Computed values

With r2SCAN, we obtain for La2O3Y (P-3m1, no. 164) a unit cell volume of 95.82 Å³ and a number of formula units Z of 1.
Calculations on H3MgNi (Pm-3m, no. 221) with r2SCAN yield a unit cell volume (Z = 1) of 36.40 Å³.
Calculations on N4TiZr3 (R-3m, no. 166) with PBEsol yield a unit cell volume (hexagonal axes) of 268.3 Å³ and a number of atoms in the cell of 24.
With PBEsol, we obtain for Cl5Pb2Rb (I4/mcm, no. 140) a unit cell volume (32 atoms) of 899.2 Å³ and a volume per atom of 28.10 Å³.
Calculations on CaTi2Nb4N10 (P21/m) with r2SCAN yield a unit cell volume of 412.1 Å³, a number of formula units Z of 2 and a volume per atom of 12.12 Å³.
With r2SCAN+rVV10, we obtain for F4In2Mg (I4/mmm, no. 139) a unit cell volume (Z = 2) of 223.7 Å³.
With PET-MAD-S 1.6 (machine-learned potential), we obtain for Ge5Sn3 (P-43m, no. 215) a unit cell volume (8 atoms) of 220.0 Å³ and a volume per atom of 27.50 Å³.
With MS1, we obtain for Ca2N3Nb (C2/c, no. 15) a unit cell volume (Z = 4) of 374.9 Å³ and a volume per atom of 15.62 Å³.
With r2SCAN, we obtain for SrHgSn (P63mc) a unit cell volume (Z = 2) of 175.6 Å³ and a volume per atom of 29.27 Å³.
With AM05, we obtain for PbHfO3 (Pbam) a unit cell volume (40 atoms) of 559.6 Å³ and a volume per atom of 13.99 Å³.
Calculations on Al3GaN3P (P63mc, no. 186) with PBE yield a unit cell volume of 208.9 Å³, a number of formula units Z of 2 and a volume per atom of 13.05 Å³.
Calculations on N48Sc15TaW16 (P1, no. 1) with r2SCAN yield a unit cell volume of 924.8 Å³ and a number of formula units Z of 1.